Simulation summary

HSE06 hybrid DFT run on CsSrVBr6 in P312, #149 finished: highest V on-site moment magnitude within atom-centered spheres = 1.85 μB